La₃Y (space group Pm3̄m) by r2SCAN+rVV10 → cell volume V (Z = 1) 141.2 Å³
BNbO₄ (space group I4₁/amd) by SevenNet-l3i5 (machine-learned potential) → unit-cell volume (24 atoms) 221.5 Å³
Y2Ga2AlN5 (space group R-3m) by HSE06 → unit cell volume (hexagonal axes, 30 atoms) 334.1 Å³
NiWS₄ (space group P2/c) by r2SCAN → cell volume 199.2 Å³, number of formula units Z 2, volume per atom 16.60 Å³
YIn₄N₅ (space group I4̄m2) by vdW-DF → unit cell volume (Z = 2) 350.6 Å³, volume per atom 17.53 Å³
C6HCl6N (space group Pbcm) by r2SCAN+rVV10 → cell volume V (Z = 4) 968.8 Å³, volume per atom 17.30 Å³
γ-Si₃N₄ (space group Fd3̄m) by LAK → conventional cell volume (Z = 8) 463.8 Å³
Hf₂ZrCN₂ (space group Imm2) by PBE → cell volume 145.6 Å³, number of formula units Z 2
CsHgNO₃Cl₂ (space group P6₃/mmc) by MACE-MPA-0 (machine-learned potential) → unit cell volume (Z = 2) 367.9 Å³
YSc3Se6 (space group R3) by r2SCAN+rVV10 → unit cell volume (hexagonal axes, 30 atoms) 753.9 Å³
LiScPt₂ (space group Fm3̄m) by r2SCAN → cell volume (16 atoms) 248.3 Å³
TiPtSi (space group F4̄3m) by LAK → conventional cell volume (Z = 4) 205.8 Å³
ZnMnSi (space group P4/nmm) by HSE06 (remark: not the ground state; doubtful: the cell isn't fully relaxed) → volume of the unit cell 94.37 Å³, number of formula units Z 2, volume per atom 15.73 Å³
Mg₂Au₂Ga (space group C2/m) by HSE06 → unit cell volume 190.0 Å³, number of atoms in the cell 10, volume per atom 19.00 Å³
Ti₂MoNi (space group Fm3̄m) by PET-OMat-S (machine-learned potential) → volume of the conventional unit cell (16 atoms) 232.7 Å³, volume per atom 14.54 Å³
FeAlSi₂ (space group Cmcm) by r2SCAN → unit cell volume (Z = 4) 204.5 Å³
TiV₂O₄ (space group Imma) by r2SCAN → unit cell volume (28 atoms) 304.4 Å³, volume per atom 10.87 Å³
V₂MnIr (space group F4̄3m) by r2SCAN → unit cell volume 218.4 Å³, number of formula units Z 4, volume per atom 13.65 Å³
Na3VBr6 (space group C2) by PET-OMat-S (machine-learned potential) → unit cell volume 616.7 Å³, number of atoms in the cell 20
NbNiCu₂ (space group P4mm) by HSE06 → cell volume V 52.12 Å³, number of atoms in the cell 4, volume per atom 13.03 Å³
SrAgCoAs₂ (space group P4/nmm) by PBE → unit cell volume 194.7 Å³, number of atoms in the cell 10
Mg₂Te₂O₇ (space group Cm) by r2SCAN → conventional cell volume (22 atoms) 290.2 Å³
HfZrO (space group P3m1) by MACE-MPA-0 (machine-learned potential) → unit-cell volume 47.32 Å³, number of atoms in the cell 3
ScAu2Sn (space group P4/mmm) by HISS+SOC → unit cell volume 77.41 Å³, number of formula units Z 1